Simulation summary

According to DFT (r2SCAN), orthorhombic CoIrPd (space group Pmmn) has a site-projected magnetic moment of Co of 2.06 μB and a site-projected magnetic moment of Pd of 0.25 μB.
According to DFT (r2SCAN), cubic Cs2F6RbRu (space group Fm-3m) has a site-projected magnetic moment of Ru of 0.64 μB.
At the DFT (r2SCAN) level, tetragonal AgCe2LiO2Te2 (space group P-4m2) shows a site-projected magnetic moment of Ce of 0.94 μB.
According to DFT (r2SCAN), Ni3PdPt (space group C2/m) has a site-projected magnetic moment of Pd of 0.24 μB and a site-projected magnetic moment of Pt of 0.33 μB.